| formula | symmetry | theory | remark | result |
|---|---|---|---|---|
| Ca2CdSe3 | Cc, monoclinic | r2SCAN+rVV10 | - | volume of the conventional unit cell 781.9 Å³; number of atoms in the cell 24 |
| LaY4Cu | P4/mmm | optB86b-vdW | - | volume of the conventional unit cell 170.5 Å³; number of atoms in the cell 6; volume per atom 28.42 Å³ |
| samarium oxysulfide | P-3m1, trigonal | r²SCAN | - | unit-cell volume (5 atoms) 89.05 Å³ |
| LuAg2 | I4/mmm, tetragonal | r²SCAN | - | cell volume V 120.6 Å³; number of formula units Z 2 |
| Ti2TaMoAl8 | Pm, monoclinic | EAM (force field) | doubtful: it relaxed to a cell whose proportions differ from the given one's by over 8% | volume of the unit cell 205.6 Å³; number of atoms in the cell 12; volume per atom 17.13 Å³ |
| trigonal antimony(III) iodide | - | MACE-MPA-0+D3(BJ) (machine-learned potential) | - | conventional cell volume (hexagonal axes) 952.4 Å³; number of atoms in the cell 24; volume per atom 39.69 Å³ |
| PdCu3Au3In5 | P3m1 | HSE | - | unit cell volume 239.5 Å³; number of formula units Z 1 |
| Al2B2SbP3 | Fmm2, orthorhombic | PET-OMat-S (machine-learned potential) | - | unit cell volume 565.6 Å³; number of atoms in the cell 32 |
| KNbO3 | P4mm | GGA-PBEsol | - | unit cell volume 64.01 Å³; number of atoms in the cell 5; volume per atom 12.80 Å³ |
| La4N2O3 | C2/m | r²SCAN | - | cell volume (Z = 2) 347.2 Å³; volume per atom 19.29 Å³ |
| LuSbO2S | P2/c | GGA-PBE | - | unit cell volume (20 atoms) 390.2 Å³ |
| LiBiSe2 | R-3m | HSE | - | volume of the unit cell (hexagonal axes, Z = 3) 288.2 Å³; volume per atom 24.02 Å³ |